Task: estimate the r2SCAN meta-GGA result for Mg2Ag8Al (space group Immm).
Answer: ε″ (interband, 0.5 eV) 81, ε″ (interband, 0.75 eV) 107, ε″ (interband, 1 eV) 59, ε″ (interband, 1.25 eV) 28, ε″ (interband, 1.5 eV) 14 and ε″ (interband, 2 eV) 5.8

Task: estimate the DFT (PBEsol) result for a neutral missing rhodium atom in trigonal Ru2RhAl3 (space group P-3m1) (36-atom cell).
Answer: electronic density of states near the Fermi level (within about 0.4 eV) 0.552 states/eV per atom

Q: What does r2SCAN and HSE06 give for monoclinic Ag2SiF8 (space group C2/m)?
A: The high-frequency dielectric constant ε∞ is 2.71, the ionic contribution to the dielectric constant is 3.83, the real part of the refractive index is 1.65, the double refraction is 0.277, the electronic zero-frequency reflectivity R(0) is 0.060 and the electronic polarizability volume is 12.1 Å³ per formula unit.

Task: estimate the r2SCAN meta-GGA result for the (001) surface of monoclinic LiSr2ReN4 (space group P2_1/m) (Sr-terminated, with N beneath, from the bulk band edges).
Answer: surface IP 3.2 eV

Q: What does r2SCAN meta-GGA give for Os-189 Moessbauer spectrometry of orthorhombic CeOs2B2 (space group Fddd)?
A: The osmium isomer shift δIS (rel. to Ir-189 source) is -0.92 mm/s.

Task: estimate the HSE06 hybrid DFT result for an oxygen substitutional on antimony in monoclinic GaAl2Sb3 (space group Cc) (site 4a at 0.12 0.25 0.88).
Answer: transition level ε(+/-) measured from the VBM 0.67 eV, transition level ε(+/-) measured down from the CBM 0.92 eV, transition level ε(-/3-) measured from the VBM 1.34 eV and transition level ε(-/3-) measured down from the CBM 0.24 eV

Task: estimate the r2SCAN meta-GGA result for tetragonal MnPt5Sb (space group P4/mmm).
Answer: manganese 3d density of states at the Fermi energy per eV per manganese atom 0.19, platinum 5d density of states at the Fermi energy per eV per platinum atom 0.39, antimony 5s density of states at the Fermi energy per eV per antimony atom 0.046 and antimony 5p density of states at the Fermi energy per eV per antimony atom 0.28

Task: estimate the HSE06 hybrid DFT result for N on O's site in parawollastonite (CaSiO3) (space group P21/c) (site 4e at 0.27 0.12 0.39).
Answer: transition level ε(+/0) measured from the VBM 1.10 eV, transition level ε(+/0) measured down from the CBM 5.61 eV, transition level ε(0/-) measured from the VBM 2.80 eV and transition level ε(0/-) measured down from the CBM 3.90 eV